[r2SCAN] Na2Si6O13 [P2_1, No. 4]: volume of the conventional unit cell (42 atoms) = 593.0 Å³, volume per atom = 14.12 Å³
[r2SCAN0] beryllium cadmium mercury selenide (Be2CdHgSe4) [I-4, No. 82]: volume of the conventional unit cell (16 atoms) = 351.7 Å³, volume per atom = 21.98 Å³
[PBE+D3(BJ)] indium gallium selenide (In3GaSe4) [P3m1, No. 156]: unit cell volume = 224.1 Å³, number of formula units Z = 1
[SevenNet-l3i5 (machine-learned potential)] Sr-Ca-Rh-Ga compound SrCaRhGa [R3m, No. 160]: volume of the unit cell (hexagonal axes) = 388.7 Å³, number of atoms in the cell = 12, volume per atom = 32.39 Å³
[r2SCAN+rVV10] copper indium selenide (CuIn5Se8) [P-42m, No. 111]: unit cell volume (14 atoms) = 384.6 Å³
[rev-vdW-DF2] Cu2VS4 [P-42m]: volume of the unit cell (Z = 1) = 142.3 Å³, volume per atom = 20.33 Å³
[LAK] 1T-CrTe2: unit cell volume (3 atoms) = 87.45 Å³
[rev-vdW-DF2] TiBrCl [Cm] (remark: doubtful: it relaxed to a cell whose proportions differ from the given one's by over 8%): volume of the conventional unit cell (Z = 6) = 376.2 Å³
[PBE] Sr2HfTiO6 [I4/m]: unit cell volume = 261.1 Å³, number of formula units Z = 2, volume per atom = 13.05 Å³
[r2SCAN+D4] IrTeI [Pmmn, No. 59]: conventional cell volume = 173.6 Å³, number of formula units Z = 2
[PBE] body-centered cubic K: unit cell volume = 147.1 Å³, number of atoms in the cell = 2
[AM05] Hg4SiS6 [Cc, No. 9]: cell volume V = 1035 Å³, number of formula units Z = 4
[r2SCAN] Mg5S4Se [C2/m]: conventional cell volume = 363.6 Å³, number of formula units Z = 2, volume per atom = 18.18 Å³
[PBEsol] barium copper phosphide (Ba2CuP2) [Cmc2_1, No. 36]: unit cell volume = 564.0 Å³, number of formula units Z = 4
[r2SCAN0] cesium dysprosium zinc telluride (CsDyZnTe3) [Cmcm, No. 63]: unit cell volume (24 atoms) = 879.1 Å³
[PBE0] hafnium germanide (Hf3Ge2) [P4/mbm, No. 127]: cell volume = 188.3 Å³, number of formula units Z = 2